First-principles data

At the r2SCAN+rVV10 level, BaNpO4(OH)·H2O (P-1) shows a conventional cell volume (Z = 2) of 282.0 Å³ and a volume per atom of 12.82 Å³.
According to r2SCAN+rVV10, SSe5 (C2/c) has a unit cell volume (24 atoms) of 664.8 Å³ and a volume per atom of 27.70 Å³.
According to r2SCAN meta-GGA, monoclinic AlNbO4 has a volume of the unit cell (24 atoms) of 281.8 Å³ and a volume per atom of 11.74 Å³.
At the DFT (PBEsol) level, P2W (Immm) shows a volume of the conventional unit cell (12 atoms) of 176.2 Å³.